First-principles data

Calculations on GdRh₃Si₂ (P6/mmm, hexagonal) with DFT (r2SCAN) yield a density of states at the Fermi energy of 0.24 per eV per atom.
Calculations on Cu₂GaAlSe₄ (I-4, tetragonal) with hybrid DFT (HSE06) yield a HSE06 maximum zone-center phonon frequency without the non-analytical term correction of 353 cm⁻¹, an IR intensity of the strongest mode (HSE06) of 605 km/mol per formula unit, a HSE06 total integrated infrared absorption intensity per unit volume of 8.99 km/mol per Å³, a HSE06 IR intensity ratio I_max/ΣI of 38 % and a wavenumber of the most intense infrared band calculated with HSE06 of 353 cm⁻¹.
With EAM (force field), we obtain for Pt₇Ag (Fm-3m, cubic) an aggregate compressional wave velocity VP of 4.204 km s⁻¹, a speed of sound (shear waves, polycrystal) of 1.782 km s⁻¹ and a Debye temperature from elastic constants of 243.1 K.
With DFT (r2SCAN), we obtain for La3BiO6 (P21/m) a mass loss as O₂ in the first decomposition step of 3.3 %.
With r2SCAN+U+rVV10, we obtain for bismuth manganese oxynitrate (P312, trigonal) an elastic stiffness constant C11 of 227 GPa, an elastic stiffness constant C12 of 85.4 GPa, an elastic stiffness constant C13 of 53.9 GPa, an elastic stiffness constant C33 of 118 GPa, an elastic stiffness constant C44 of 21.3 GPa and an elastic stiffness constant C15 of 8.4 GPa.
Calculations on Cs₃Pr₂TbTe₆ (C2/m, monoclinic) with r2SCAN+rVV10 yield an E(VB) − E(VB−1) of 0.00 eV.
With DFT (r2SCAN), we obtain for Ba₃CaF₈ (I4/mmm, tetragonal) a mean Bader atomic volume of barium of 23.8 Å3, a mean Bader atomic volume of calcium of 12.3 Å3 and a mean Bader atomic volume of fluorine of 16.0 Å3.
Calculations on CuAl₅S₈ (F-43m, cubic) with DFT (r2SCAN) yield a Fröhlich α (electrons) of 0.774, a binding energy of the electron polaron of 44 meV, a polaron mass for electrons of 0.62 m_e and an effective longitudinal optical phonon frequency of 56 meV.
With r2SCAN+rVV10, we obtain for a-Bi₀.₆₃Nb₀.₂₅Al₀.₁₂O₁.₇₅ (remark: a learned potential made the glass) a ρ of 7.009 g/cm^3, an E of 55.814 GPa, an avg. CN of cations of 5.259, an avg. bond length of 2.165 Å and a ΔE_form of -2.032 eV atom⁻¹.
Calculations on K2Ga2S3Se (R3m) with PET-OMAD-S (machine-learned potential) (remark: doubtful: it includes the strain energy of another functional's geometry) yield a heat of formation of -0.57 eV atom⁻¹.
With DFT (r2SCAN), we obtain for Rh₂HfGe (I4/mmm, tetragonal) a total DOS at the Fermi energy calculated with SOC of 0.18 per eV per atom.
Calculations on Hf₂Rh₃In₂ (R-3m, rhombohedral) with DFT (r2SCAN) yield an imaginary part of the interband dielectric function at 0.5 eV of 27, an imaginary part of the interband dielectric function at 0.75 eV of 32, an imaginary part of the interband dielectric function at 1 eV of 28, an imaginary part of the interband dielectric function at 1.25 eV of 23, an imaginary part of the interband dielectric function at 1.5 eV of 17 and an imaginary part of the interband dielectric function at 2 eV of 19.
Calculations on F-43m ZnS(100) with a F-43m GaP(100) overlayer, lattice match 2 with r2SCAN+rVV10 with dielectric-dependent hybrid r2SCAN band edges yield a VBO (GaP − ZnS) of 0.95 eV. As measured, the interface of ZnS with GaP has a valence band offset of 0.83 eV (GaP's edge is the higher).
Calculations on Pm-3m BaSnO₃(100) with a P2₁3 ZrOS(100) overlayer, lattice match 2 with r2SCAN+rVV10 with HSE06 band edges yield a VBO (ZrOS − BaSnO₃) of 1.73 eV and a CBO (ZrOS − BaSnO₃) of 2.63 eV.
With SCAN0, we obtain for CaHfSe₃ (Amm2, orthorhombic) a theoretical lowest direct bandgap of 2.256 eV and an optical transition energy (median) of 5.152 eV.
Calculations on UIBr₆ (C2/m, monoclinic) with r2SCAN+rVV10 yield a V/N of 39.3 Å³ per atom.